{"formula": "VFe", "sg": "Pm-3m", "xc": "r²SCAN", "single-axis rms displacement u_rms (V, 298 K) [angstrom]": 0.064, "single-axis rms displacement u_rms (Fe, 298 K) [angstrom]": 0.070}
{"formula": "Sr11In3Ga4", "sg": "Fm-3m", "xc": "r²SCAN", "single-axis rms displacement u_rms (Sr, 298 K) [angstrom]": 0.138, "single-axis rms displacement u_rms (In, 298 K) [angstrom]": 0.137, "single-axis rms displacement u_rms (Ga, 298 K) [angstrom]": 0.122}
{"formula": "Ti2WO6", "sg": "C2/m", "xc": "r2SCAN+U", "single-axis rms displacement u_rms (Ti, 298 K) [angstrom]": 0.077, "single-axis rms displacement u_rms (W, 298 K) [angstrom]": 0.051, "single-axis rms displacement u_rms (O, 298 K) [angstrom]": 0.068}
{"formula": "CaHBr", "sg": "P4/nmm", "xc": "r2SCAN+rVV10", "single-axis rms displacement u_rms (Ca, 298 K) [angstrom]": 0.106, "single-axis rms displacement u_rms (H, 298 K) [angstrom]": 0.154, "single-axis rms displacement u_rms (Br, 298 K) [angstrom]": 0.112}
{"formula": "matlockite-type PbBrF", "xc": "r²SCAN", "single-axis rms displacement u_rms (Pb, 298 K) [angstrom]": 0.136, "single-axis rms displacement u_rms (Br, 298 K) [angstrom]": 0.127, "single-axis rms displacement u_rms (F, 298 K) [angstrom]": 0.127}
{"formula": "LiYSe2", "sg": "R-3m", "xc": "r²SCAN", "single-axis rms displacement u_rms (Li, 298 K) [angstrom]": 0.203, "single-axis rms displacement u_rms (Y, 298 K) [angstrom]": 0.094, "single-axis rms displacement u_rms (Se, 298 K) [angstrom]": 0.095}
{"formula": "ScWF6", "sg": "R-3", "xc": "r2SCAN+U", "single-axis rms displacement u_rms (Sc, 298 K) [angstrom]": 0.088, "single-axis rms displacement u_rms (W, 298 K) [angstrom]": 0.083, "single-axis rms displacement u_rms (F, 298 K) [angstrom]": 0.132}
{"formula": "MnFeTi(PO4)3", "sg": "R3c", "xc": "r2SCAN+U", "single-axis rms displacement u_rms (Mn, 298 K) [angstrom]": 0.097, "single-axis rms displacement u_rms (Fe, 298 K) [angstrom]": 0.070, "single-axis rms displacement u_rms (Ti, 298 K) [angstrom]": 0.066, "single-axis rms displacement u_rms (P, 298 K) [angstrom]": 0.066, "single-axis rms displacement u_rms (O, 298 K) [angstrom]": 0.098}
{"formula": "CoInGaO4", "sg": "Imma", "xc": "r2SCAN+U", "single-axis rms displacement u_rms (Co, 298 K) [angstrom]": 0.071, "single-axis rms displacement u_rms (In, 298 K) [angstrom]": 0.064, "single-axis rms displacement u_rms (Ga, 298 K) [angstrom]": 0.063, "single-axis rms displacement u_rms (O, 298 K) [angstrom]": 0.073}
{"formula": "kyanite-type Al2GeO5", "sg": "P-1", "xc": "r²SCAN", "single-axis rms displacement u_rms (Al, 298 K) [angstrom]": 0.058, "single-axis rms displacement u_rms (Ge, 298 K) [angstrom]": 0.052, "single-axis rms displacement u_rms (O, 298 K) [angstrom]": 0.064}
{"formula": "Mn3ZnN antiperovskite", "xc": "r²SCAN", "single-axis rms displacement u_rms (Mn, 298 K) [angstrom]": 0.074, "single-axis rms displacement u_rms (Zn, 298 K) [angstrom]": 0.081, "single-axis rms displacement u_rms (N, 298 K) [angstrom]": 0.067}
{"formula": "CoZrSbO6", "sg": "P42nm", "xc": "r2SCAN+U", "single-axis rms displacement u_rms (Co, 298 K) [angstrom]": 0.066, "single-axis rms displacement u_rms (Zr, 298 K) [angstrom]": 0.066, "single-axis rms displacement u_rms (Sb, 298 K) [angstrom]": 0.054, "single-axis rms displacement u_rms (O, 298 K) [angstrom]": 0.075}
{"formula": "K5ThF9", "sg": "Cmc2_1", "xc": "r²SCAN", "single-axis rms displacement u_rms (K, 298 K) [angstrom]": 0.144, "single-axis rms displacement u_rms (Th, 298 K) [angstrom]": 0.098, "single-axis rms displacement u_rms (F, 298 K) [angstrom]": 0.163}
{"formula": "Cs2Pd3S4", "sg": "Fmmm", "xc": "r2SCAN+rVV10", "single-axis rms displacement u_rms (Cs, 298 K) [angstrom]": 0.145, "single-axis rms displacement u_rms (Pd, 298 K) [angstrom]": 0.113, "single-axis rms displacement u_rms (S, 298 K) [angstrom]": 0.122}
{"formula": "BaLu2O4", "sg": "Pnma", "xc": "r²SCAN", "single-axis rms displacement u_rms (Ba, 298 K) [angstrom]": 0.076, "single-axis rms displacement u_rms (Lu, 298 K) [angstrom]": 0.064, "single-axis rms displacement u_rms (O, 298 K) [angstrom]": 0.078}
{"formula": "MgAl2Si2", "sg": "P-3m1", "xc": "r²SCAN", "single-axis rms displacement u_rms (Mg, 298 K) [angstrom]": 0.127, "single-axis rms displacement u_rms (Al, 298 K) [angstrom]": 0.096, "single-axis rms displacement u_rms (Si, 298 K) [angstrom]": 0.092}